{"compound": "ordered Hf0.5Zr0.5O2", "space_group": "No. 7", "system": "La_Hf-Y_Zr pair, an ordered alloy", "method": "HSE06", "remark": "shallow levels aren't counted", "lowest stable charge state q_min [e]": -2}
{"compound": "monoclinic ZrO2", "space_group": "No. 14", "system": "Ti_Zr-v_Zr pair", "method": "HSE06", "remark": "some electrons of Ti_Zr–v_Zr(-5) may be the host's own; Ti_Zr–v_Zr(-5) may not be converged; Ti_Zr–v_Zr can rearrange into a lower defect; shallow levels aren't counted", "lowest stable charge state q_min [e]": -5}
{"compound": "4H-SiC", "space_group": "No. 186", "system": "Mg_Si-Si_C pair", "method": "HSE06", "remark": "shallow levels aren't counted", "lowest stable charge state q_min [e]": -2}
{"compound": "InGaZnO4", "space_group": "No. 10", "system": "N_O-v_O pair, an ordered alloy", "method": "HSE06", "remark": "shallow levels aren't counted", "lowest stable charge state q_min [e]": -1}
{"compound": "α-Al2O3", "space_group": "R-3c", "system": "Zn on Al's site next to interstitial Cu", "method": "HSE06", "remark": "the host may rearrange around Zn_Al–Cu_i(-2); Zn_Al–Cu_i can rearrange into a lower defect; shallow levels aren't counted", "lowest stable charge state q_min [e]": -2}